DFT results

TlAgMg2S4 in I-42m
functional: r2SCAN meta-GGA
convex hull distance ΔE_hull: 30 meV atom⁻¹
cohesion energy: 3.45 eV/atom
theoretical density: 4.21 g/cm^3
energy of formation including the spin-orbit interaction: -0.921 eV/atom

SrCu2F6 in C2/m
functional: r2SCAN meta-GGA
convex hull distance ΔE_hull: 41 meV atom⁻¹
cohesion energy: 4.26 eV/atom
theoretical density: 4.24 g/cm^3

Ag2Bi2NpS6 in C2/m
functional: r²SCAN+rVV10
convex hull distance ΔE_hull: 22 meV atom⁻¹
cohesion energy: 3.89 eV/atom
theoretical density: 6.84 g/cm^3
energy of formation including the spin-orbit interaction: -0.659 eV/atom

Na3Lu(CO3)3 in Ama2
functional: r2SCAN meta-GGA
convex hull distance ΔE_hull: 0.0 meV atom⁻¹
cohesion energy: 5.63 eV/atom
theoretical density: 3.83 g/cm^3

Rb2AgGdF6 in Fm-3m
functional: r2SCAN meta-GGA
convex hull distance ΔE_hull: 73 meV atom⁻¹
cohesion energy: 4.49 eV/atom
theoretical density: 4.71 g/cm^3

PaNpO6 in I4/mmm
functional: r2SCAN meta-GGA
convex hull distance ΔE_hull: 91 meV atom⁻¹
cohesion energy: 6.55 eV/atom
theoretical density: 6.32 g/cm^3
energy of formation including the spin-orbit interaction: -3.132 eV/atom

FeOF in P21/c
functional: r²SCAN+U
convex hull distance ΔE_hull: 14 meV atom⁻¹
theoretical density: 4.58 g/cm^3
experiment: FeOF (rutile, P42/mnm): density 4.55 g/cm³ (single crystal, X-ray density, X-ray cell)

KMnInBr4 in P21/m
functional: r²SCAN+U+rVV10
convex hull distance ΔE_hull: 62 meV atom⁻¹
theoretical density: 3.80 g/cm^3